Calculated properties

crystal  symmetry  system  theory  result
Sr3SnS4  Pmm2, orthorhombic  -  r²SCAN+rVV10 and r²SCAN  Froehlich coupling parameter of the electron polaron 1.77; electron polaron binding energy Ep 51 meV; electron polaron mass 0.50 m₀; hole Fröhlich coupling constant 1.56; polaron binding energy for holes 45 meV; polaron-renormalised hole mass 0.41 m₀
C14H15Cl2N3Zn  P-1  -  r²SCAN+rVV10 shifted to the HSE06 gap  long-wavelength refractive index 2.01; ion-clamped dielectric constant 4.05; long-wavelength Δn 0.955; optical birefringence at 589 nm 3.734; photon energy hν at the 1 per micron onset of direct absorption 1.97 eV; calculated absorption onset relative to the band gap 0.00 eV
C5H4Cl2N2O  Pna2_1, orthorhombic  -  HSE  calculated minimum direct band gap 5.00 eV; calculated fundamental gap including spin–orbit effects 4.98 eV
C18H10Cl2O2S2  P2_1/c, monoclinic  -  HSE06+D3(BJ)  calculated Eg 1.91 eV
CsFe2S3  Cmcm, orthorhombic  -  r²SCAN+rVV10  mean Cs Bader volume 35.9 Å3; mean Fe Bader volume 11.6 Å3; mean S Bader volume 29.9 Å3
BaSiAs2  I-42d, tetragonal  -  r²SCAN+rVV10 shifted to the HSE06 gap  calculated absorption onset relative to the band gap 0.98 eV; photon energy hν at the 10 per micron onset of direct absorption 2.64 eV; α_dir(589 nm) 1.2 per μm; photovoltaic efficiency limit of a 0.5 μm film from direct optical transitions 13.2 %
Ag2InSnSe4  Pmn21  -  r²SCAN+rVV10  number of 4d electrons per silver atom in filled states 9.8; normalized first moment of the occupied Ag 4d projected density of states about EF -3.91 eV; number of 5s electrons per indium atom in filled states 1.1; normalized first moment of the occupied In 5s projected density of states about EF -6.86 eV; number of 5p electrons per indium atom in filled states 1.6; number of 5s electrons per tin atom in filled states 1.6
Sc4Ni2PtZn  R-3m, rhombohedral  -  r²SCAN  unsigned on-site spin magnetic moment (Ni, w/ SOC) 0.36 Bohr magnetons
K2SnH6  P-3m1, trigonal  -  r²SCAN  directionally averaged hole effective mass (harmonic mean) 0.792 m₀
CsZnScTe3  Cmcm  -  r²SCAN+rVV10 shifted to the HSE06 gap  na(589 nm) 3.22; b-axis refractive index at 589 nm 2.75; n (E ∥ c, λ = 589 nm) 3.32
MgCoPd6  P4/mmm, tetragonal  -  r²SCAN  bulk modulus K 155 GPa
Hf2Ni2GaBi  I-42d, tetragonal  electron transport  HSE06+SOC  thermoelectric power (TEP) at 900 K with doping of 1e+18 per cubic centimetre -113 μV K⁻¹; thermoelectric power (TEP) at 900 K with doping of 1e+19 per cubic centimetre -216 μV K⁻¹; thermoelectric power (TEP) at 900 K with doping of 1e+20 per cubic centimetre -256 μV K⁻¹; thermoelectric power (TEP) at 900 K with doping of 1e+21 per cubic centimetre -104 μV K⁻¹